First-principles data

According to rev-vdW-DF2, skutterudite rhodium triantimonide has an isotropic shear modulus of 52.9 GPa, an isotropic Young's modulus of 133 GPa, an isotropic Poisson's ratio of 0.257, an elastic constant C11 of 178 GPa, an elastic constant C12 of 47.6 GPa and an elastic constant C13 of 47.6 GPa. At the DFT (r2SCAN) level, ScMg4Hf (space group P4/mmm) shows a quadrupole coupling size (Hf) of 816 MHz and a highest NQR line (Hf) of 174 MHz.